{"formula": "HfP2S6", "sg": "Fdd2, No. 43", "case": "point defect As_{S}, site 16b at 0.01 0.23 0.17", "xc": "r²SCAN+rVV10 with HSE06 band edges", "(2+/+) double donor level above the valence band [eV]": 0.40, "(2+/+) double donor level below the conduction band [eV]": 2.85, "(+/0) donor level above the valence band [eV]": 0.85, "(+/0) donor level below the conduction band [eV]": 2.40, "(0/-) acceptor level above the valence band [eV]": 1.77, "(0/-) acceptor level below the conduction band [eV]": 1.47}
{"formula": "Cs2GeCl6", "sg": "Fm-3m, No. 225", "case": "point defect Al_{Ge}", "xc": "HSE06", "remark": "further charges may be stable", "(+/-) transition level above the valence band [eV]": 1.21, "(+/-) transition level below the conduction band [eV]": 2.25}
{"formula": "Zn3SeS2", "sg": "Cc, No. 9", "case": "point defect S_{i}", "xc": "r²SCAN with HSE06 band edges", "(+/0) donor level above the valence band [eV]": 0.64, "(+/0) donor level below the conduction band [eV]": 2.34, "(0/2-) transition level above the valence band [eV]": 2.90, "(0/2-) transition level below the conduction band [eV]": 0.09}
{"formula": "scheelite-type LuVO4", "sg": "I41/a", "case": "interstitial Lu", "xc": "r²SCAN with HSE06 band edges", "(3+/2+) triple donor level above the valence band [eV]": 2.57, "(3+/2+) triple donor level below the conduction band [eV]": 1.60, "(+/0) donor level above the valence band [eV]": 3.29, "(+/0) donor level below the conduction band [eV]": 0.88}
{"formula": "β-Ga2O3", "sg": "C2/m", "case": "Cl on O's site next to N on O's site", "xc": "r²SCAN", "remark": "Cl_O–N_O(+4) may not be converged", "(4+/2+) transition level above the valence band [eV]": -0.55}
{"formula": "m-ZrO2", "case": "point defect Ge_{Zr}", "xc": "r²SCAN with HSE06 band edges", "remark": "further charges may be stable", "(2+/0) transition level above the valence band [eV]": 0.82, "(2+/0) transition level below the conduction band [eV]": 4.38, "(0/2-) transition level above the valence band [eV]": 3.73, "(0/2-) transition level below the conduction band [eV]": 1.47}
{"formula": "KCuZrSe3", "sg": "Cmcm, No. 63", "case": "point defect Cu_{Zr}", "xc": "r²SCAN with HSE06 band edges", "remark": "further charges may be stable", "(2-/3-) triple acceptor level above the valence band [eV]": 0.45, "(2-/3-) triple acceptor level below the conduction band [eV]": 0.56}
{"formula": "monoclinic HfO2", "sg": "P21/c, No. 14", "case": "point defect C_{O}", "xc": "r²SCAN", "remark": "the host may rearrange around C_O(+6); C_O(+6) may not be converged", "(6+/4+) transition level above the valence band [eV]": 1.26}
{"formula": "SrO3", "sg": "Aea2, No. 41", "case": "point defect F_{O}, site 8b at 0.12 0.14 0.62", "xc": "DD-RSH-CAM", "remark": "further charges may be stable", "(0/-) acceptor level above the valence band [eV]": 3.11, "(0/-) acceptor level below the conduction band [eV]": 4.20}
{"formula": "AuInS", "sg": "P21/c, No. 14", "case": "point defect In_{Au}", "xc": "r²SCAN with HSE06 band edges", "(2+/+) double donor level above the valence band [eV]": 0.93, "(2+/+) double donor level below the conduction band [eV]": 0.46, "(+/0) donor level above the valence band [eV]": 0.99, "(+/0) donor level below the conduction band [eV]": 0.40}
{"formula": "BaSbO2Cl", "sg": "Cmcm, No. 63", "case": "point defect O_{Cl}", "xc": "HSE06", "(+/-) transition level above the valence band [eV]": 1.75, "(+/-) transition level below the conduction band [eV]": 2.23}
{"formula": "Ba2MgAs2", "sg": "Cmc21, No. 36", "case": "point defect Ba_{i}", "xc": "DD-RSH-CAM", "remark": "further charges may be stable", "(2+/+) double donor level above the valence band [eV]": 1.39, "(2+/+) double donor level below the conduction band [eV]": 0.21}
{"formula": "Zn2Te3O8", "sg": "C2/c", "case": "interstitial Te", "xc": "r²SCAN with HSE06 band edges", "remark": "further charges may be stable", "(-/2-) double acceptor level above the valence band [eV]": 3.15, "(-/2-) double acceptor level below the conduction band [eV]": 1.60}
{"formula": "Sc2(CN2)3", "sg": "R-3c", "case": "S on N's site", "xc": "HSE06", "(+/-) transition level above the valence band [eV]": 3.34, "(+/-) transition level below the conduction band [eV]": 1.33, "(-/2-) double acceptor level above the valence band [eV]": 4.48, "(-/2-) double acceptor level below the conduction band [eV]": 0.19}
{"formula": "Sn(SO3)2", "sg": "P21/c, No. 14", "case": "point defect N_{O}, site 4e at 0.37 0.65 0.58", "xc": "HSE06", "(+/0) donor level above the valence band [eV]": 1.40, "(+/0) donor level below the conduction band [eV]": 2.98, "(0/-) acceptor level above the valence band [eV]": 2.09, "(0/-) acceptor level below the conduction band [eV]": 2.29}
{"formula": "Na2Ta4O11", "sg": "R-3c, No. 167", "case": "point defect W_{Ta}, site 6b at 0 0 0", "xc": "DD-RSH-CAM", "(+/0) donor level above the valence band [eV]": 4.26, "(+/0) donor level below the conduction band [eV]": 1.94, "(0/-) acceptor level above the valence band [eV]": 4.77, "(0/-) acceptor level below the conduction band [eV]": 1.43, "(-/2-) double acceptor level above the valence band [eV]": 5.19, "(-/2-) double acceptor level below the conduction band [eV]": 1.01}
{"formula": "BaCuSeF", "sg": "P4/nmm, No. 129", "case": "point defect Mg_{Cu}", "xc": "HSE06", "remark": "further charges may be stable", "(+/-) transition level above the valence band [eV]": 2.44, "(+/-) transition level below the conduction band [eV]": 0.11}
{"formula": "zinc blende GaSb", "case": "(Ga_{Sb}–V_{Sb}) defect complex", "xc": "HSE06", "remark": "Ga_Sb–v_Sb(0) may not be converged; Ga_Sb–v_Sb can rearrange into a lower defect", "(0/-) acceptor level above the valence band [eV]": 0.07, "(0/-) acceptor level below the conduction band [eV]": 0.68}
{"formula": "Ba2ZnSb2", "sg": "Ibam, No. 72", "case": "point defect Zn_{Sb}", "xc": "HSE06", "(2+/+) double donor level above the valence band [eV]": 0.12, "(2+/+) double donor level below the conduction band [eV]": 0.68, "(+/0) donor level above the valence band [eV]": 0.57, "(+/0) donor level below the conduction band [eV]": 0.23, "(0/-) acceptor level above the valence band [eV]": 0.69, "(0/-) acceptor level below the conduction band [eV]": 0.11}
{"formula": "Sc2(SeO3)3", "sg": "P63/m, No. 176", "case": "point defect N_{O}, site 6h at 0.13 0.51 0.25", "xc": "r²SCAN with HSE06 band edges", "(+/0) donor level above the valence band [eV]": 0.84, "(+/0) donor level below the conduction band [eV]": 4.87, "(0/-) acceptor level above the valence band [eV]": 2.46, "(0/-) acceptor level below the conduction band [eV]": 3.25}
{"formula": "TiGeO4", "sg": "P21/c, No. 14", "case": "point defect Sb_{Ge}", "xc": "DD-RSH-CAM", "remark": "further charges may be stable", "(+/0) donor level above the valence band [eV]": 3.37}
{"formula": "ZnSnSbAs", "sg": "Cc", "case": "Al on Sn's site", "xc": "r²SCAN+rVV10 with HSE06 band edges", "(0/-) acceptor level above the valence band [eV]": 0.01, "(0/-) acceptor level below the conduction band [eV]": 0.50}
{"formula": "alpha-PbO", "case": "point defect C_{O}", "xc": "HSE06", "remark": "further charges may be stable", "(-/2-) double acceptor level above the valence band [eV]": 1.49, "(-/2-) double acceptor level below the conduction band [eV]": 0.47}
{"formula": "In2MoO4(TeO3)2", "sg": "P21/c", "case": "F on O's site, site 4e at 0.08 0.05 0.33", "xc": "HSE06", "(+/0) donor level above the valence band [eV]": 3.36, "(+/0) donor level below the conduction band [eV]": 0.56, "(0/-) acceptor level above the valence band [eV]": 3.74, "(0/-) acceptor level below the conduction band [eV]": 0.18}
{"formula": "Bi2(SeO3)2(SeO4)", "sg": "C2/c", "case": "Se vacancy, site 8f at 0.13 0.43 0.47", "xc": "r²SCAN with HSE06 band edges", "remark": "further charges may be stable", "(2+/+) double donor level above the valence band [eV]": 0.39, "(2+/+) double donor level below the conduction band [eV]": 4.60}
{"formula": "Lu3Ga5O12 garnet", "case": "point defect V_{O}", "xc": "HSE06", "remark": "further charges may be stable", "(2+/+) double donor level above the valence band [eV]": 2.85, "(2+/+) double donor level below the conduction band [eV]": 2.36, "(+/0) donor level above the valence band [eV]": 2.96, "(+/0) donor level below the conduction band [eV]": 2.24}
{"formula": "SrMg2Bi2", "sg": "P-3m1, No. 164", "case": "point defect V_{Mg}", "xc": "r²SCAN+rVV10 with HSE06 band edges", "(0/-) acceptor level above the valence band [eV]": 0.02, "(0/-) acceptor level below the conduction band [eV]": 1.10, "(-/2-) double acceptor level above the valence band [eV]": 0.08, "(-/2-) double acceptor level below the conduction band [eV]": 1.04}
{"formula": "GaF3", "sg": "R-3c, No. 167", "case": "point defect Ga_{i}", "xc": "DD-RSH-CAM", "(3+/+) transition level above the valence band [eV]": 8.43, "(3+/+) transition level below the conduction band [eV]": 3.65}
{"formula": "α-quartz SiO2", "case": "(C_{Si}–S_{O}) defect complex", "xc": "PBE0", "remark": "C_Si–S_O(-2) can rearrange into a lower defect; some electrons of C_Si–S_O(-2) may be the host's own; C_Si–S_O can rearrange into a lower defect; the host may rearrange around C_Si–S_O(-2)", "(-/2-) double acceptor level above the valence band [eV]": 7.68}
{"formula": "Bi12GeO20", "sg": "I23, No. 197", "case": "point defect Ge_{Bi}", "xc": "HSE06", "(+/-) transition level above the valence band [eV]": 2.39, "(+/-) transition level below the conduction band [eV]": 1.23}
{"formula": "P2Te2O9", "sg": "Cc, No. 9", "case": "point defect Mn_{Te}, site 4a at 0.03 0.47 0.06", "xc": "HSE06", "(2-/3-) triple acceptor level above the valence band [eV]": 4.72, "(2-/3-) triple acceptor level below the conduction band [eV]": 0.35}
{"formula": "Al8SbAs7", "sg": "F-43m, No. 216", "case": "point defect Sb_{i}", "xc": "r²SCAN with HSE06 band edges", "(3+/+) transition level above the valence band [eV]": 0.15, "(3+/+) transition level below the conduction band [eV]": 1.50}